Calculated properties

Task: estimate the DFT-PBEsol result for spinel mercury indium sulfide.
Answer: unit cell volume (Z = 8) 1286 Å³

Q: What does PET-OMat-S (machine-learned potential) give for intermetallic TaNbW4Mo2 in P-4m2, no. 115?
A: The unit cell volume is 131.9 Å³ and the number of formula units Z is 1.